Computed values

Crystal, Space group, System, Theory, Remark, Result
Mg2AuZn, Fm-3m, -, r²SCAN, -, interband ε2 (0.5 eV) 12; interband ε2 (0.75 eV) 20; interband ε2 (1 eV) 27; interband ε2 (1.25 eV) 56; interband ε2 (1.5 eV) 48; interband ε2 (2 eV) 11
Ca1 Ge4 O9, "C2, #5", +0.5% biaxial strain in the (010) plane, r²SCAN, without LO-TO splitting, top optical phonon 901 cm⁻¹
YAg6F12, R-3, -, r²SCAN, -, log moment slope with log volume 0.25; hydrostatic bulk modulus 58.2 GPa
Zr2Fe5B4, Fmmm, -, r²SCAN, -, colour CIELAB (L*) 76; colour CIELAB (a*) 2; colour CIELAB (b*) 1; colour CIELAB (C*) 2
wurtzite zinc telluride, "P63mc, #186", -, G0W0@r2SCAN (with r2SCAN's spin-orbit coupling added), -, calculated least direct gap by G0W0 with spin-orbit coupling 2.34 eV; calculated excess of the least direct gap over the band gap by G0W0 with spin-orbit coupling 0.00 eV
Cd1 In4 Sb4 Se1, "R3m, #160", -, HSE, -, calculated band gap 0.32 eV
zircon-type yttrium vanadate, -, Mo_V, r2SCAN with HSE06 band edges, further charges may be stable, zero phonon line (hole capture at charge 0) 3.51 eV; relaxation energy (hole capture at charge 0) 1.10 eV; mean phonon energy (hole capture at charge 0) 79 meV; lower bound on the Huang Rhys factor (hole capture at charge 0) 13.9; classical barrier to nonradiative capture (hole capture at charge 0) 1.31 eV; emission peak if radiative (hole capture at charge 0) 2.40 eV
Nb4AlC3(0001) [P63/mmc]/GdInO3(11-20) [P63cm] stack, -, -, r2SCAN+rVV10, -, shortest distance across 2.08 Å; interface dipole 1.10 eV
Ba3LaO4 (barium lanthanum oxide), "C2/m, #12", -3% biaxial strain in the (001) plane, SevenNet-0 (machine-learned potential), -, "energy relative to the unstrained cell 12.54 meV/atom; mean in-plane stress, positive in tension -3.159 GPa"
NaCuThSe3 (sodium copper thorium selenide), "Cmcm, #63", -, r2SCAN+rVV10, -, electron density of states mass 1.2 m_e; effective density of conduction states at 300 K 3.1e+19 per cm³; distance to the next conduction band 0.05 eV; hole mass 1.5 m_e; hole density of states mass 4.2 m_e; effective density of valence states at 300 K 2.2e+20 per cm³
AuSn3Sb2 (gold tin antimonide), "Immm, #71", -, r2SCAN+rVV10, -, "electrons per atom (filled shells, Au 5d) 9.7; band centre from the Fermi level (filled shells, Au 5d) -4.49 eV; electrons per atom (filled shells, Sn 5s) 1.7; band centre from the Fermi level (filled shells, Sn 5s) -6.76 eV; electrons per atom (filled shells, Sn 5p) 2.4; band centre from the Fermi level (filled shells, Sn 5p) -3.55 eV"
YPt6Sb (yttrium platinum antimonide), "P4/mmm, #123", -, HSE, -, calculated band gap with spin-orbit coupling 0.00 eV